Computed values

- GaIn4N5 [I-4, no. 82]: PET-MAD-S 1.6 (machine-learned potential) volume of the unit cell 293.1 Å³, number of formula units Z 2, volume per atom 14.65 Å³
- NaAgGaBO4 [I-4]: GGA-PBEsol volume of the unit cell (16 atoms) 174.3 Å³
- CsRbCdBr4 [P21/m]: r2SCAN+rVV10 volume of the unit cell (14 atoms) 524.6 Å³, volume per atom 37.47 Å³
- Mn3Al2Nb [P4/mmm, no. 123]: r2SCAN+rVV10 volume of the unit cell 88.47 Å³, number of atoms in the cell 6
- AlScBi2O6 [P4/mmm, no. 123]: r²SCAN volume of the unit cell 119.5 Å³, number of atoms in the cell 10
- RuTiP [P-62m, no. 189]: r2SCAN+rVV10 volume of the unit cell 122.1 Å³, number of atoms in the cell 9
- TcW4P5 [P-6m2, no. 187]: r²SCAN volume of the unit cell (10 atoms) 143.4 Å³
- BiSc2S [R-3m, no. 166]: r2SCAN+SOC volume of the unit cell (hexagonal axes) 262.4 Å³, number of atoms in the cell 12